DFT results

crystal & space group & theory & result \\
\hline
cesium zinc telluride (Cs2ZnTe2) & P42/mcm & PBEsol & unit cell volume (Z = 2) 412.1 Å³; volume per atom 41.21 Å³ \\
zirconium niobium ruthenium silicide (Zr2NbRu5Si2) & P4/mbm & r2SCAN & unit cell volume (20 atoms) 309.0 Å³; volume per atom 15.45 Å³ \\
AgNbO3 & R-3c & r2SCAN & unit cell volume (hexagonal axes, Z = 6) 406.0 Å³ \\
scandium zirconium antimonide (ScZrSb) & I4/mmm & r2SCAN & unit cell volume 276.7 Å³; number of atoms in the cell 12 \\